Ge4SnSiN8 (R3m) / PET-OMat-S (machine-learned potential) / conventional cell volume (hexagonal axes) 440.1 Å³ / number of atoms in the cell 42
Pd2NiSi6 (Immm) / LDA / cell volume 264.7 Å³ / number of formula units Z 2
SrHf20Se12 (P2/m) / r2SCAN / unit-cell volume 725.3 Å³ / number of formula units Z 1
Li2BiH5 (I4/m) / SevenNet-l3i5+D3(BJ) (machine-learned potential) (remark: doubtful: it relaxed to a cell whose proportions differ from the given one's by over 8%) / cell volume (Z = 2) 179.7 Å³
HfZrTi2Se8 (C222) / SevenNet-0 (machine-learned potential) / unit cell volume (24 atoms) 609.4 Å³
CuRuAl2 (P4/mmm) / PBEsol / conventional cell volume (Z = 3) 156.7 Å³
Au3In2 (P-3m1) / MACE-MPA-0 (machine-learned potential) / conventional cell volume (Z = 1) 110.5 Å³
CaMnO2 (Fd-3m) / r2SCAN+U / volume of the conventional unit cell (Z = 16) 787.8 Å³